First-principles data

NaLiS2 (P63/mmc) was studied in PET-OMAD-S (machine-learned potential), where its unit cell volume (8 atoms) equals 152.1 Å³.
Within PET-OMat-S (machine-learned potential), Co2Cu2Al (Imm2) is found to have a unit cell volume (Z = 2) of 117.8 Å³.
Within r²SCAN+rVV10, padmaite (BiPdSe) is found to have a unit cell volume of 269.9 Å³ and a number of formula units Z of 4.
RbMgP (P4/nmm) was studied in LAK, where its unit cell volume (Z = 2) equals 158.7 Å³ and its volume per atom equals 26.45 Å³.
L12 PtPd3 (Pm-3m) was studied in HSE, where its unit cell volume (Z = 1) equals 59.64 Å³ and its volume per atom equals 14.91 Å³.
Within r²SCAN, BaCu2O2 (I4_1/amd) is found to have a unit cell volume (Z = 4) of 329.8 Å³.
Within GGA-PBE, HfZrC2 (P-6m2) is found to have a unit cell volume of 51.14 Å³, a number of formula units Z of 1 and a volume per atom of 12.79 Å³.
Within GGA-PBEsol, YPt2Si2 (I4/mmm) is found to have a unit cell volume (10 atoms) of 167.9 Å³ and a volume per atom of 16.79 Å³.
Within r²SCAN, Ca2Au7Al12 (P-3) is found to have a unit cell volume (21 atoms) of 386.4 Å³.
YFI2 (P63/mmc) was studied in HSE06+D3, where its unit cell volume (8 atoms) equals 229.3 Å³.
ZnSnAs2 (R3m) was studied in r²SCAN+SOC, where its unit cell volume (hexagonal axes, 12 atoms) equals 303.6 Å³ and its volume per atom equals 25.30 Å³.
FeCuSn (P4/nmm) was studied in r²SCAN, where its unit cell volume (6 atoms) equals 93.48 Å³.